Computed values

| Formula | Symmetry | Method | Remark | Result |
|---|---|---|---|---|
| CuPt-ordered Ga2PAs | - | PET-MAD-S 1.6 (machine-learned potential) | - | cell volume (hexagonal axes) 259.6 Å³; number of formula units Z 3; volume per atom 21.63 Å³ |
| Ta12SnGeSi2 | Fm-3, cubic | PBEsol | - | cell volume 1083 Å³; number of formula units Z 4 |
| AlB2-type holmium diboride | - | r2SCAN | - | cell volume 35.70 Å³; number of atoms in the cell 3 |
| Sc2SnGeO5 | P3m1, trigonal | rev-vdW-DF2 | - | cell volume 122.7 Å³; number of atoms in the cell 9 |
| Ca2NbMoO6 | P21/c | r2SCAN+U | - | cell volume 244.6 Å³; number of atoms in the cell 20 |
| CaCd2Zn2Te5 | Imm2 | PET-OMat-S (machine-learned potential) | - | cell volume (Z = 2) 700.2 Å³ |
| Ga2AlSb3 | I-4m2, tetragonal | vdW-DF-cx | - | cell volume 356.4 Å³; number of formula units Z 2 |
| half-Heusler titanium cobalt antimonide | - | PET-MAD-S 1.6 (machine-learned potential) | - | cell volume (12 atoms) 199.8 Å³; volume per atom 16.65 Å³ |
| Fe13CoIr2 | P4/mmm | PBEsol | - | cell volume 185.2 Å³; number of atoms in the cell 16 |
| TaWRh6 | P4/mmm, tetragonal | PET-OMat-S (machine-learned potential) | - | cell volume (8 atoms) 116.5 Å³ |
| WMoS3Se | Cm, monoclinic | PET-OMat-S+D3(BJ) (machine-learned potential) | - | cell volume 433.3 Å³; number of formula units Z 4 |
| CuGa2AsS2 | I-4m2 | LDA+U | - | cell volume 230.3 Å³; number of atoms in the cell 12; volume per atom 19.19 Å³ |
| Sc4Pt2PdCu | R-3m, rhombohedral | r2SCAN | - | cell volume (hexagonal axes, 24 atoms) 422.3 Å³ |
| CCl3F3Ge | C2/m | r2SCAN+D3(BJ)-ATM | - | cell volume 698.7 Å³; number of atoms in the cell 32; volume per atom 21.83 Å³ |
| Zn6Se2TeS3 | P1, triclinic | SevenNet-0+D3(BJ) (machine-learned potential) | - | cell volume 262.5 Å³; number of atoms in the cell 12 |
| Ca2Pt2GaSn3 | Cm | PBEsol | - | cell volume 342.4 Å³; number of atoms in the cell 16 |
| L12 titanium trialuminide | Pm-3m, cubic | LAK | - | cell volume (Z = 1) 62.48 Å³ |
| MgCdZn3O5 | R3m | PBE | - | cell volume (hexagonal axes) 395.8 Å³; number of atoms in the cell 30 |
| Rb3Ag3Bi2 | R-3m, rhombohedral | r2SCAN+rVV10 | - | cell volume (hexagonal axes) 811.7 Å³; number of atoms in the cell 24 |
| B2 AuLu | Pm-3m | PET-OMAD-S (machine-learned potential) | - | cell volume 42.46 Å³; number of atoms in the cell 2; volume per atom 21.23 Å³ |
| Cd3PtGa3Ge2 | P-62m, hexagonal | MS-B86bl | - | cell volume 172.0 Å³; number of atoms in the cell 9 |
| L12 Pd3Au | - | PBE | - | cell volume 63.74 Å³; number of formula units Z 1 |
| Mn4SeTe3 | P4mm | vdW-DF-cx | not the ground state | cell volume 164.6 Å³; number of formula units Z 1 |
| Sr2SbNbO6 | Amm2 | PBEsol | - | cell volume 294.8 Å³; number of atoms in the cell 20 |